| Crystal | Symmetry | System | Theory | Remark | Net magnetic moment [μB/atom] | experiment |
|---|---|---|---|---|---|---|
| Ce4CI2Br3 | C2/m, No. 12 | - | r2SCAN+U | - | 0.00 | - |
| Na4ScNp3N8 | C2/m, No. 12 | - | r²SCAN | - | 0.12 | - |
| PuVO5 | C2/c, No. 15 | - | r2SCAN+U | - | 0.43 | - |
| FeIr2 | C2/m, No. 12 | ↑↑↓ spin order | TM | - | 0.26 | - |
| Cd2BeO3 | P2_1, No. 4 | - | r²SCAN | - | 0.00 | - |
| niobium disilicide | Ccce, No. 68 | - | PBEsol | - | 0.00 | - |
| HfGe2O6 | P-31m, No. 162 | - | r2SCAN+rVV10 | - | 0.00 | - |
| Heusler MnCo2Si | - | biaxially strained by +2% in the (111) plane, cell otherwise fixed | LDA | doubtful: the smearing may have much effect on the result | 1.25 | unstrained MnCo2Si (Fm-3m): saturation moment per atom = 1.27 μB |